First-principles data

crystal, symmetry, method, result
Ac3VN5, I4/mcm, DFT (r2SCAN), formation energy -1.36 eV per atom
TiCu4Si3, P4/mmm, DFT (r2SCAN), density 5.87 g/cm³; cohesive energy 4.43 eV/atom; states at Fermi level 0.288 per eV per atom
rock-salt NbC, -, DFT (r2SCAN), phonon-limited resistivity at 300 K along the best direction in r2SCAN 23.32 μΩ cm; ratio of the highest to the lowest resistivity by direction in r2SCAN 1.00; phonon-limited resistivity at 77 K by Ziman's formula in r2SCAN 3.00 μΩ cm; rise of the phonon-limited resistivity with temperature at 300 K in r2SCAN 0.400 % per K; Drude lifetime of the electrons at 300 K in r2SCAN 3.6 fs; plasma energy in r2SCAN 7.66 eV
Y3Ni7As4, C2/m, DFT (r2SCAN), colour CIELAB (L*) 74; colour CIELAB (a*) 0.00; colour CIELAB (b*) 2; colour CIELAB (C*) 2
Mo2C, Pnnm, DFT (r2SCAN), volume 12.4 Å³ per atom
Tl3VSe4, I-43m, DFT (r2SCAN), powder d 20.7 pm/V; largest d with pump and harmonic polarised alike 28.3 pm/V; refractive index 2.931; Miller ratio 0.047 pm/V
NiGe on AlGaAs2(110), -, DFT (r2SCAN), interface energy 1.19 J/m²
W2MoS6, P3m1, r²SCAN+rVV10, hole mass (in the ab plane) 0.73 m_e; hole mass (along c) 1.7 m_e